At the r²SCAN+rVV10 level, monoclinic Sm2NBr2Cl in C2/m (remark: 4f levels left out) shows an E_above_hull of 8 meV/atom and a mass density of 5.70 g/cm^3. At the r2SCAN level, orthorhombic ZrMnIr in Imma shows a compression modulus of 181 GPa. According to r²SCAN + SOC, monoclinic Hf2Mn in C2/m has an orbital moment μ_L of Mn for b-axis magnetisation of -0.037 Bohr magnetons. At the MGGAC level, tetragonal LaUAs2 in P4/mmm shows a computed E_gap of 0.00 eV. At the N12 level, neutral antisite S on the Se sublattice (S_Se) in triclinic CdAl2S3Se in P1 (35-atom supercell, elemental reference states) (remark: doubtful: it includes the strain energy of another functional's geometry) shows a formation energy E_f of -0.28 eV. According to r²SCAN+rVV10, hexagonal lanthanum antimonide in P6_3/mmc has a mass density of 5.04 g/cm^3, a decomposition energy (negative if stable) of 303 meV/atom and a cohesive energy E_c of 4.71 eV per atom. Experiment gives LaSb (Fm-3m) a cohesive energy of 913 kJ/mol (heats of formation). According to r2SCAN, trigonal Ni2IrZn3 in P-3m1 has a G-modulus of 70.9 GPa, a Young's modulus of 189 GPa, a ν of 0.33, a mass density of 11.4 g/cm^3, a modulus of hydrostatic compression of 189 GPa and a universal elastic anisotropy index of 1.9. According to r2SCAN, tetragonal Ba2Ag3Ga4Al in P-4m2 has a Bader partial charge averaged over Ba sites of 1.25 e, a Bader partial charge averaged over Ag sites of -0.62 e, a Bader partial charge averaged over Ga sites of -0.34 e and a Bader partial charge averaged over Al sites of 0.72 e. According to r²SCAN shifted to the HSE06 gap, trigonal SrInAlF6 in P312 has an E_onset (direct absorption, α = 1/μm) of 5.19 eV, a computed optical absorption onset relative to E_g of 0.14 eV, an E_onset (direct absorption, α = 10/μm) of 5.24 eV, an α at 589 nm (direct transitions only) of 0.00 per μm and an ideal solar conversion efficiency of a 0.5 micron thick PV cell without phonon-assisted absorption of 0.0 %. According to r²SCAN+rVV10, monoclinic C7H6N2O3 in P2_1/c has an effective mass of electrons of 3.60 m_0. At the r²SCAN+U level, monoclinic Ca2ScMoO6 in P2_1/c shows a B/G ratio of 1.90, a longitudinal elastic wave velocity (v_l) of 8.00 km s⁻¹, a shear sound velocity of 4.45 km s⁻¹, a Debye sound velocity v_D of 4.95 km s⁻¹, a characteristic Debye temperature Θ of 643 K and a glass limit of κ_lat of 1.8 W/mK. According to r²SCAN+U, MnPa2MoO8 in I-4m2 has an n-type DOS effective mass of 6.3 m_0, a N_c at room temperature of 4e+20 per cm³, an energy distance to the next-lowest conduction band with the same spin orientation of 0.20 eV, an energy distance to the bottom of the conduction band of opposite spin of 0.06 eV, a hole effective mass m_h* of 1.4 m_0 and a DOS effective mass m*_DOS (holes) of 1.2 m_0. According to r²SCAN+rVV10, P42/mnm TaO2(100) on P63/mmc MoSe2(0001) (remark: this method failed a lab check: work of separation) has a work of separation (WoS) of 0.29 J/m². According to r²SCAN+rVV10, monoclinic Cs3Ta2AsS11 in P2_1/c has a hole effective mass at 12° from the normal to the bc plane of 4.2 m_0, a hole effective mass along the b axis of 7.0 m_0 and a m_h* (12° from c) of 18 m_0. According to r²SCAN+DMFT at 600 K with a fixed double counting, Cs2NbVS5 in Cm (double counting: fixed, bands: r2scan, kelvin: 600) has a DMFT magnetic-ion character of the band-edge states (lesser of the two edge values, 0 if there is no gap or a broad band defines it) of 0.00 %. According to r²SCAN+U, Rb6NiSi2O8 in P-1 has an electron effective mass at 3° from [1−10] of 3.0 m_0 and an effective mass of electrons at an angle of 5° to the crystallographic c axis of 4.9 m_0. According to r2SCAN, monoclinic Pd6AuZn3 in P2_1/m has a worst-axis ρ_0λ of 17.5 ×10⁻¹⁶ Ω m². At the r²SCAN+rVV10 level, F-43m TiNiSn(100) on P-1 Nb2Se9(001) shows a work of separation (WoS) of 2.16 J/m², a shortest interfacial contact distance of 2.33 Å and an interfacial dipole shift of -0.87 eV. According to r²SCAN+rVV10, rhombohedral Rb3Tm3NpS8 in R-3m (remark: 4f levels left out) has an E_above_hull of 1 meV/atom, a mass density of 4.99 g/cm^3 and a net moment of the non-4f electrons of 3 μB per formula unit. According to TASK, monoclinic Ge2Sn3C3 in Pm (+1.5% [100] uniaxial strain) has a computed E_gap of 0.00 eV. At the r²SCAN+rVV10 level, Ag3SbSe2S2 in C2 shows an E_above_hull of 42 meV/atom, a cohesive energy E_c of 3.12 eV per atom, a mass density of 5.70 g/cm^3 and a ΔE_f with SOC of -0.137 eV per atom. According to the study of doping limits (r²SCAN+rVV10, against HSE06's band edges), monoclinic Li4ZnGe2Te3S4 in C2 has a VBM-referenced Fermi energy at the hole-doping limit of 0.95 eV, an n-type Fermi-level pinning position below the conduction band edge of 1.09 eV and a lower of the n-type and p-type doping limits of 0.95 eV. According to HSE06, the (110) surface of Ba3Ti2S7 in I4/mmm (ending in half a plane of S over Ba3Ti2S3, from the bulk band edges) has a surface ionization energy of 5.87 eV. According to r2SCAN, orthorhombic NaCdAlF6 in Pnma has a compression modulus of 65 GPa. At the HSE06 + SOC level, p-type transport in monoclinic BaCu2F8 in C2 (remark: The holes are so heavy that they may hop rather than move in bands, which the calculation assumes) shows a thermopower at room temperature for a doping level of 1e+18 cm⁻³ of 729 uV/K, a thermopower at room temperature for a doping level of 1e+19 cm⁻³ of 530 uV/K, a thermopower at room temperature for a doping level of 1e+20 cm⁻³ of 333 uV/K and a thermopower at room temperature for a doping level of 1e+21 cm⁻³ of 147 uV/K. At the r²SCAN+rVV10 shifted to the HSE06 gap level, tetragonal K2SeBr4 in I4/mmm shows a refractive index perpendicular to the c axis at 589 nm of 2.33 and an index of refraction along c at a wavelength of 589 nm of 1.66. According to r2SCAN, cubic CrSbSe in P2_13 (300 K) has a 50% thermal conductivity accumulation frequency of 56 cm-1 and a 90% thermal conductivity accumulation frequency of 84 cm-1. At the PBEsol level, cubic LiHfPdGa in F-43m shows a m_h* (harmonic average over directions) of 0.560 m_0, a polycrystalline shear modulus in the Voigt-Reuss-Hill approximation of 66.14 GPa, a Young's modulus (Voigt–Reuss–Hill average) of 169.8 GPa, a stiffness matrix element C11 of 176.8 GPa and a stiffness matrix element C12 of 108.0 GPa. According to r2SCAN, orthorhombic KCaTa2O6 in Pmn2_1 has a computed E_gap of 0.00 eV. At the r²SCAN+U level, CuMn5(PO4)4 in P21 shows a G-modulus of 38.5 GPa, a Young's modulus of 98.2 GPa, a ν of 0.28, a mass density of 3.83 g/cm^3, a modulus of hydrostatic compression of 70.7 GPa and a universal elastic anisotropy index of 0.40. According to r2SCAN, BaCa4Ge3 in P4/mmm has a Re ε_r at 633 nm wavelength of 10 and an imaginary part of the relative permittivity at 633 nm of 8.6. At the r2SCAN level, trigonal Nb3Co8Al in P3m1 shows a cell volume per atom of 12.8 Å³/atom.